Calculated properties

## orthorhombic RhGaS [Pmn2_1, No. 31], -1% strain applied along the [010] axis
HSE06 results
calculated band gap: 0.78 eV

## BaHf4N6 [Cmcm]
HSE06 results
calculated minimum direct band gap: 1.25 eV
calculated E_g (with SOC): 1.24 eV
calculated min. direct gap (incl. SOC): 1.24 eV

## CaMgSe2 [R-3m]
PBEsol results
zero-frequency electronic refractive index (directional average): 2.498
birefringence n_∥ − n_⊥ relative to the optic axis: 0.011

## monoclinic Li4GaRuO6 [C2, No. 5]
r²SCAN results
E above hull: 12 meV per atom
cohesive energy per atom: 4.64 eV/atom
crystallographic density D_x: 4.61 g/cm³